Calculated properties

Compound & Space group & Method & Result \\
\hline
InZnNO & Pmc21, #26 & SevenNet-l3i5 (machine-learned potential) & volume of the unit cell 114.5 Å³; number of formula units Z 2 \\
TlNa5O4 & Pnc2, #30 & r2SCAN & volume of the conventional unit cell (Z = 2) 293.6 Å³ \\
Mn4FeCo3 & Immm & r2SCAN & conventional cell volume (Z = 2) 193.4 Å³; volume per atom 12.09 Å³ \\
V5Al2C3 & R-3m & PET-OMat-S (machine-learned potential) & unit-cell volume (hexagonal axes) 343.8 Å³; number of atoms in the cell 30 \\
Ni2CaSi & P63/mmc, #194 & PBEsol & cell volume 131.6 Å³; number of formula units Z 2; volume per atom 16.46 Å³ \\
stannite SnCdCu2S4 & I-42m, #121 & PBE & unit cell volume 349.1 Å³; number of formula units Z 2 \\
AlMg2Si2 & P-1, #2 & r2SCAN & unit cell volume (Z = 2) 182.7 Å³; volume per atom 18.27 Å³ \\
CuSbF6 & Ia-3, #206 & r2SCAN & conventional cell volume 800.0 Å³; number of atoms in the cell 64 \\
NbScCa2O6 & Fm-3m, #225 & r2SCAN & cell volume 515.0 Å³; number of atoms in the cell 40 \\
B33 PtHf & - & revPBE+D3 & cell volume V (8 atoms) 145.9 Å³ \\
HgW8 & I4/mmm, #139 & r2SCAN+SOC & conventional cell volume (Z = 2) 294.7 Å³ \\
Sc2Ca3O6 & I4/mmm, #139 & MACE-MPA-0 (machine-learned potential) & cell volume 311.3 Å³; number of atoms in the cell 22; volume per atom 14.15 Å³ \\
Li4Th2Bi2Te3 & R-3m & r2SCAN+D4 & volume of the unit cell (hexagonal axes, Z = 3) 998.2 Å³ \\
B2 TiNi & - & EAM (force field) & unit cell volume 28.30 Å³; number of atoms in the cell 2 \\
ordered Ga0.5In0.5N & R-3m, #166 & PET-MAD-S 1.6 (machine-learned potential) & unit cell volume (hexagonal axes) 263.7 Å³; number of atoms in the cell 24 \\
D019 Ir3Mo & - & r2SCAN & cell volume 115.1 Å³; number of formula units Z 2 \\